Calculated properties

Boltzmann equation in the hybrid HSE06, with La's mass set to 40 run on orthorhombic La2InTe (space group Cmcm, #63), temperature: 300, mass of: La, mass: 40.0 finished: mean relative phonon linewidth at 300 K (BTE, HSE06, one element's mass changed) = 0.92 %, proportion of lattice thermal conductivity due to interband phonon tunnelling at 300 K (Boltzmann transport, HSE06, modified mass for one element) = 1.40 %, 4ph share of the total scattering rate of heat-carrying phonons at 300 K (HSE06 phonon BTE, mass substitution on one element) = 12.5 %, phonon mean free path at 50% cumulative lattice thermal conductivity at 300 K (BTE, HSE06, one element's mass changed) = 87.1 nm